Q: What does r²SCAN give for BaO5Y2Zn [Pnma]?
A: The K0 is 138 GPa.

Task: estimate the r²SCAN+U result for MnO6TeTi [P-31c].
Answer: K0 130 GPa

Task: estimate the r²SCAN+rVV10 result for S5SbSe [P1].
Answer: K0 9 GPa

Q: What does r²SCAN+rVV10 give for NaSrP [P-62m]?
A: The K0 is 42 GPa.